Calculated properties

At the r²SCAN level, Sn2RhNiCa2 (Pmc2_1, #26) shows a DOS at the Fermi level of 0.49 per eV per atom.

At the r²SCAN level, In3Nb12Ti (Pmmm, #47) shows a DOS at the Fermi level of 1.22 per eV per atom.

At the r²SCAN level, CoW3B3 (Cmcm, #63) shows a DOS at the Fermi level of 0.38 per eV per atom.

According to r²SCAN, InAg3Sr3 (C2/m, #12) has a DOS at the Fermi level of 0.60 per eV per atom.

At the r2SCAN+rVV10 level, Sb5Se8 (F-43m) shows a DOS at the Fermi level of 0.43 per eV per atom.

According to r²SCAN, TaMgSrBaO6 (F-43m, #216) has a DOS at the Fermi level of 0.41 per eV per atom.

At the r²SCAN level, YPdSn (P-62m) shows a DOS at the Fermi level of 0.55 per eV per atom.

According to r²SCAN, Rh6CoMn (P4/mmm, #123) has a DOS at the Fermi level of 1.07 per eV per atom.

At the r2SCAN+rVV10 level, Sn3AsSe2 (I4/mmm, #139) shows a DOS at the Fermi level of 0.30 per eV per atom.

According to r²SCAN, V6CrSi (Pm-3) has a DOS at the Fermi level of 0.53 per eV per atom.

At the r²SCAN level, Rh4TaY2Ge3 (P-4m2, #115) shows a DOS at the Fermi level of 0.51 per eV per atom.

According to r2SCAN+rVV10, BiCu2Te3 (Cc) has a DOS at the Fermi level of 0.58 per eV per atom.

At the r²SCAN level, PdMg2Sc2 (I4/mmm, #139) shows a DOS at the Fermi level of 0.46 per eV per atom.

At the r²SCAN level, InCu3Sr2 (Fmmm, #69) shows a DOS at the Fermi level of 0.58 per eV per atom.

According to r²SCAN, Sr2Zn3InAl4 (P-4m2) has a DOS at the Fermi level of 0.32 per eV per atom.

At the r²SCAN level, Ru2Pt (P-3m1) shows a DOS at the Fermi level of 0.97 per eV per atom.

At the r²SCAN level, PtIrYGe2 (P4/nmm, #129) shows a DOS at the Fermi level of 0.36 per eV per atom.

At the r²SCAN level, Ta3MnCa4N8 (R-3m, #166) shows a DOS at the Fermi level of 0.25 per eV per atom.

According to r²SCAN, BiAu8Sr3 (R3m, #160) has a DOS at the Fermi level of 0.33 per eV per atom.

According to r²SCAN, GaNb14Ta (P4/mmm, #123) has a DOS at the Fermi level of 1.25 per eV per atom.

According to r²SCAN, Al3ZnSc3 (Imm2, #44) has a DOS at the Fermi level of 0.61 per eV per atom.

At the r²SCAN level, Zn6Mo (Fm-3m, #225) shows a DOS at the Fermi level of 0.40 per eV per atom.

According to r²SCAN, Ta3FeAl2C (Fd-3m) has a DOS at the Fermi level of 0.23 per eV per atom.

According to r2SCAN+rVV10, MgK2Br6 (C2/m, #12) has a DOS at the Fermi level of 0.11 per eV per atom.

At the r²SCAN level, Pt2NiGe3 (C2/m, #12) shows a DOS at the Fermi level of 0.38 per eV per atom.

According to r²SCAN, Al5Rh4Ni (P4/mmm, #123) has a DOS at the Fermi level of 0.33 per eV per atom.

At the r²SCAN level, Rh5Zn2Al (I4/mmm) shows a DOS at the Fermi level of 0.66 per eV per atom.

At the r²SCAN level, Zn2Cu4Ba3 (C2/m, #12) shows a DOS at the Fermi level of 0.59 per eV per atom.

At the r²SCAN level, MgCu4Si2 (R-3m) shows a DOS at the Fermi level of 0.31 per eV per atom.

At the r²SCAN level, InPd4La2Si3 (P-4m2, #115) shows a DOS at the Fermi level of 0.54 per eV per atom.

At the r²SCAN level, In7Y (Fm-3m, #225) shows a DOS at the Fermi level of 0.45 per eV per atom.

At the r²SCAN level, GaZn2Rh4Hf (P4/mmm, #123) shows a DOS at the Fermi level of 0.20 per eV per atom.